First-principles data

Task: estimate the r2SCAN result for Mo₂AlTlO₈ [#164] (remark: has imaginary modes).
Answer: high-frequency dielectric constant 3.26, ionic dielectric constant 6.07, optical refractive index 1.80, refractive index anisotropy (Δn) 0.057, below-bandgap Fresnel reflectance 0.082 and electronic polarizability 20.2 Å³ per formula unit

Task: estimate the r2SCAN result for Rh₂NiZr₃ [#65].
Answer: average Bader charge of Zr 1.50 e, average Bader charge of Ni -1.25 e and average Bader charge of Rh -1.63 e

Q: What does r2SCAN give for Ti₅Se₈ [#12]?
A: The logarithmic volume derivative of the magnetic moment is 4.21 and the bulk modulus is 59.7 GPa.

Task: estimate the r²SCAN+U shifted to the HSE06 gap result for CrCdF₅ [#15].
Answer: threshold energy for direct absorption of 1 per micrometer 5.83 eV, theoretical absorption onset relative to the band gap 0.72 eV, threshold energy for direct absorption of 10 per micrometer 7.53 eV, coefficient of direct absorption for 589 nm light 0.00 per μm and maximum theoretical PV efficiency for a 0.5-micrometer-thick absorber (direct absorption only) 0.0 %